DFT results

benitoite-type SnBaSi3O9 | r2SCAN | thermal pressure at 300 K (a): 1.1 MPa/K | thermal pressure at 300 K (b): 1.1 MPa/K | thermal pressure at 300 K (c): 0.49 MPa/K
hexagonal WSeS (space group P-6m2, hexagonal) | r2SCAN+rVV10 | thermal pressure at 300 K (a): 1.8 MPa/K | thermal pressure at 300 K (b): 1.8 MPa/K | thermal pressure at 300 K (c): 0.58 MPa/K